DFT results

Crystal  Symmetry  Theory  Electronic specific heat coefficient γ including spin-orbit coupling [mJ/(mol K²)]
ReTc3  #221  PBEsol with the coupling to phonons, with spin-orbit coupling  22.10